Computed values

crystal  space group  functional  r2SCAN band gap with spin-orbit coupling [eV]
C₄H₁₂Cl₂PdS₂  P2₁/c  r²SCAN+SOC  2.29
Cs₃Te₂S  P6̄2m  r²SCAN+SOC  0.67
silver bichromate  C2/m  r²SCAN+SOC  1.11
C16H12Br2F2S2  P-1  r²SCAN+SOC  3.18
As2Te2S  P-1  r²SCAN+SOC  0.44
Rb₂Mg₂S₃  C2/m  r²SCAN+SOC  2.91
Ba₂HgF₆  Immm  r²SCAN+SOC  3.56
AgCu2NbSe4  P-42m  r²SCAN+SOC  1.39
Ag₃NbS₄  Pmn2₁  r²SCAN+SOC  1.43
TlInCl₂  Amm2  r²SCAN+SOC  1.51
Ac₄O₂Se₃F₂  P3̄m1  r²SCAN+SOC  2.63
Y₂W₂O₇(TeO₃)₂  P1̄  r²SCAN+SOC  3.51
Ba₂MgBr₆  P2₁/c  r²SCAN+SOC  5.17
iridium(III) bromide  P3̄1m  r²SCAN+SOC  1.73